Simulation summary

Q: What does PET-MAD-S 1.6 (machine-learned potential) give for Ca<sub>3</sub>NAs (space group Pnma)?
A: The unit cell volume (20 atoms) is 426.5 Å³.

Q: What does r2SCAN+rVV10 give for Mg4IrNiIn2 (space group P-6m2)?
A: The unit cell volume (8 atoms) is 149.7 Å³.

Q: What does r2SCAN give for Pd<sub>4</sub>Sb<sub>7</sub>P (space group R3)?
A: The unit cell volume (hexagonal axes, 36 atoms) is 801.4 Å³.

Task: estimate the r2SCAN result for CoB (space group I41/amd).
Answer: unit cell volume 122.3 Å³ and number of formula units Z 8

Q: What does PBE give for Cd<sub>4</sub>Ag<sub>7</sub>Cu (space group P-3m1)?
A: The unit cell volume is 231.8 Å³, the number of formula units Z is 1 and the volume per atom is 19.31 Å³.

Q: What does PBE0-1/3+SOC give for CuAg3Ge2S4Te2 (space group P1)?
A: The unit cell volume (Z = 1) is 290.9 Å³ and the volume per atom is 24.25 Å³.

Task: estimate the r2SCAN result for Pd<sub>7</sub>Cr<sub>3</sub>Ta<sub>2</sub> (space group P-3m1).
Answer: unit cell volume (12 atoms) 182.3 Å³

Task: estimate the PBEsol result for MoTaCN (space group Imm2).
Answer: unit cell volume 83.39 Å³, number of formula units Z 2 and volume per atom 10.42 Å³

Task: estimate the rev-vdW-DF2 result for GeSi<sub>6</sub>C<sub>3</sub> (space group R3m).
Answer: unit cell volume (hexagonal axes, Z = 3) 429.1 Å³

Task: estimate the r2SCAN result for RuNiCu (space group P3m1).
Answer: unit cell volume 36.10 Å³, number of formula units Z 1 and volume per atom 12.03 Å³

Task: estimate the SG4 result for strontium zinc oxide (space group R-3m).
Answer: unit cell volume (hexagonal axes, 12 atoms) 224.2 Å³

Task: estimate the r2SCAN+rVV10 result for NiPtHf<sub>2</sub>Si<sub>2</sub> (space group R3m).
Answer: unit cell volume (hexagonal axes) 309.0 Å³ and number of atoms in the cell 18